DFT results

Ba2MgCl6 (Fm-3m) by HSE06 hybrid DFT => calculated energy band gap 5.5 eV
cadmium mercury zinc sulfide (Cd$_{2}$HgZnS$_{4}$) (Cm, no. 8) by GGA-PBEsol => calculated energy band gap 0.3 eV
titanium niobium nitride (TiNbN$_{2}$) (C2/m, no. 12), uniaxially strained by +1.5% along [010] by WC => calculated energy band gap 0.0 eV
lithium bismuth oxide (Li$_{7}$BiO$_{6}$) (R3, no. 146) by HSE06 hybrid DFT => calculated energy band gap 3.8 eV
Ta$_{2}$IrCu intermetallic (I4/mmm, no. 139) by r2SCAN meta-GGA => calculated energy band gap 0.0 eV
zinc-blende ZnS (F-43m, no. 216), at 4.5 GPa by GW (G0W0 from PBE) => calculated energy band gap 3.6 eV; vs experiment: ZnS (sphalerite, F-43m) at ambient pressure: band gap = 3.6 eV
Zr3CN (R-3), (0001) surface, 15.8 Å film by GGA-PBEsol => calculated energy band gap 0.0 eV
CaCAs2 (R-3m) by AM05 => calculated energy band gap 0.6 eV